Within r2SCAN, LiSrAsO4 (P31c) is found to have a lowest principal piezoelectric d coefficient (E ∥ polar axis) of -0.3 pC/N, a maximum thickness-shear electromechanical coupling coefficient k² of 1.2 %, a maximum e31,f of 0.23 C m⁻² and a (e31,f²/ε)_max of 0.8 GPa.